1. chalcopyrite-type CuN₂P, vacant nitrogen site: DD-RSH-CAM transition level above valence band (+1/0) 1.12 eV, transition level below conduction band (+1/0) 3.01 eV, transition level above valence band (0/-1) 2.17 eV, transition level below conduction band (0/-1) 1.96 eV
2. hexagonal Ge₄Mn₆Sc₃Si₂Ti₃ [No. 189], double counting: fixed, bands: r2scan, kelvin: 600: r²SCAN+DMFT at 600 K with a fixed double counting, paramagnetic paramagnet's gap by DMFT 0.0 eV, lasting local moment by DMFT 1.78 μB, instantaneous local moment by DMFT 2.56 μB
3. Mo2AsP [Imm2]: r2SCAN elastic constant (C11) 356 GPa, elastic constant (C12) 150 GPa, elastic constant (C13) 160 GPa, elastic constant (C22) 373 GPa, elastic constant (C23) 138 GPa, elastic constant (C33) 291 GPa
4. tetragonal BiKO₆Ru₂ [No. 123]: WC density of states within about 0.2 eV of the Fermi level 0.503 states/eV per atom